At the HSE06 + spin-orbit coupling level, electron carriers in monoclinic Ba$_3$SnP$_3$ (P2$_1$/c, monoclinic) shows a Seebeck coefficient at 900 K (doping 1e+18 per cm³) of -688 μV/K, a Seebeck coefficient at 900 K (doping 1e+19 per cm³) of -497 μV/K, a Seebeck coefficient at 900 K (doping 1e+20 per cm³) of -302 μV/K and a Seebeck coefficient at 900 K (doping 1e+21 per cm³) of -124 μV/K.